With r²SCAN shifted to the HSE06 gap, we obtain for hexagonal Cm(CO3)F in P-62m a zero-frequency electronic refractive index of 1.76, an optical permittivity ε_opt of 3.09, a n(589 nm) of 1.77, an optical birefringence (λ → ∞) of 0.079, an optical anisotropy Δn (589 nm) of 0.083 and an Abbe coefficient of 70. With r²SCAN+rVV10 shifted to the HSE06 gap, we obtain for monoclinic CeAg3Br7 in Cm a zero-frequency electronic refractive index of 2.29, an optical permittivity ε_opt of 5.25, a n(589 nm) of 2.10, an optical birefringence (λ → ∞) of 0.073, an optical anisotropy Δn (589 nm) of 0.313 and a threshold energy for direct absorption of 1 per micrometer of 1.26 eV.